Computed values

Within r²SCAN, against HSE06's band edges, an As-on-Se substitution in AgCuHgSiSe₄ (I4̄, No. 82) is found to have a depth ΔE of the deepest defect level from the closer of E_c and E_v of 0.17 eV, an acceptor energy level E_A measured from the top of the valence band of 0.17 eV, a classical capture barrier of 0.60 eV and a peak position of the acceptor luminescence band of 0.55 eV. A Sb-on-Te substitution in AgMg₂InTe₄ (I4̄2m, No. 121) was studied in r²SCAN+rVV10, against HSE06's band edges, where its depth ΔE of the deepest defect level from the closer of E_c and E_v equals 0.94 eV, its acceptor energy level E_A measured from the top of the valence band equals 0.94 eV, its classical capture barrier equals 0.92 eV and its peak position of the acceptor luminescence band equals 0.90 eV.